Computed values

compound & symmetry & theory & In–F nearest-neighbor distance [angstrom] & K–F nearest-neighbor distance [angstrom] & Tl–F nearest-neighbor distance [angstrom] \\
\hline
KTl$_{2}$InF$_{6}$ & P2$_{1}$/c & r2SCAN & 2.08 & 2.59 & 2.77 \\